Calculated properties

DFT-r2SCAN predicts that rhombohedral B5NAs2Sb2 [R3m, #160] has a conventional cell volume (hexagonal axes, Z = 3) of 423.1 Å³ and a volume per atom of 14.10 Å³.